Calculated properties

1. tetragonal La5RuAg4 (P4/mmm): r2SCAN meta-GGA V/N 27 Å³/atom
2. V3Ni (Pm-3n), dilute Au solute: r2SCAN meta-GGA (remark: it replaces Ni) enthalpy of solution at saturation 0.32 eV, solute misfit volume 8.0 Å³ per solute atom
3. monoclinic CaMo5O8 (P21/c): r2SCAN+U ΔE_hull 228 meV per atom, D_calc 6.08 g/cc
4. 1T-PtTe2, T = 600 K: r2SCAN+rVV10 median velocity of phonons carrying heat along the best-conducting direction 1.6 km/s, median phonon lifetime (heat-carrying modes, κ_max direction) 9.8 ps
5. tetragonal Nb2Te (P4/nmm): r2SCAN meta-GGA SC transition temperature (mu star = 0.10) 12 K, SC transition temperature (mu star = 0.16) 8.0 K
6. tetragonal Ba4Sb2O (I4mm): r2SCAN and r2SCAN+rVV10 ordinary index of refraction n_o (E ⊥ c) 2.843, index of refraction for c-polarized light 2.766
7. NbSi (Cmcm), (111) surface, ending in Si over Nb: r2SCAN meta-GGA shift of the outer Si atoms toward the vacuum, relative to the slab midplane 0.11 Å
8. hexagonal KZnP (P63/mmc): r2SCAN + SOC spin splitting ΔE_VB 0.00 meV, linear-in-k valence-band spin-splitting parameter 0.00 eV Å, spin-splitting energy ΔE (CB) 0.00 meV, spin-splitting coefficient α for conduction electrons 0.00 eV Å
9. tetragonal Y3Pd7Ge2 (I4/mmm): r2SCAN meta-GGA Pd–Ge nearest-neighbor distance 2.47 Å, Y–Pd nearest-neighbor distance 2.83 Å
10. trigonal Ga7AlTe3Se5 (P3m1), -1.5% biaxial strain parallel to (0001): r2SCAN+D3(BJ) unit-cell edge length a 3.819 Å, lattice constant c 33.10 Å, D_calc 5.134 g/cc, nearest-neighbor distance averaged over all atoms 2.477 Å, shortest bond length from Te to its first coordination sphere 2.595 Å, longest Te–neighbour distance in the first coordination sphere 2.598 Å
11. tetragonal VHfS4 (I-4), ferromagnetic configuration: HSE12s magnetic moment per atom 0.2 μB per atom
12. rhombohedral B4C, B 1s core level, reference: ZrB2, in space group 191: r2SCAN meta-GGA core-level binding energy referenced to the VBM 186.73 eV, shift in binding energy -1.17 eV, initial-state shift -1.89 eV, relaxation contribution to the binding energy shift 0.71 eV